Computed values

cubic ordered K0.75Li0.25Br (Pm-3m) | DFT (PBE) (remark: doubtful: the cell and its end members may not have kept one structure) | energy of mixing from LiBr and KBr in the Fm-3m structure 80.18 meV/atom